formula  space group  case  functional  result
K8Pd6SiSe12F6  R-3m, rhombohedral  -  HSE06 hybrid DFT  calculated direct band gap 1.61 eV; density 4.29 g/cc; decomposition energy ΔEd (compound minus competing phases) 58 meV atom⁻¹
TlLaGeSe4  Pbca, orthorhombic  Se-site N, Wyckoff 8c, x = 0.09, y = 0.66, z = 0.7, in the chemical potential limit that most favors the defect  r²SCAN+rVV10 with HSE06 band edges  formation energy with the Fermi level at midgap 2.13 eV